DFT results

PBEsol on HSE06 bands with spin–orbit coupling predicts that YGaN₂ [#115] has a c-axis component of the electron mobility tensor at 300 K of 530.1 cm2/V·s, a cross-plane electron mobility (normal to the strained plane, 300 K) of 530.1 cm2/V·s, a μp at 300 K (isotropic average) of 38.79 cm2/V·s, a mobility of holes parallel to the basal plane at T = 300 K of 29.07 cm2/V·s and a mean mobility of holes parallel to the strained plane at 300 K of 29.07 cm2/V·s.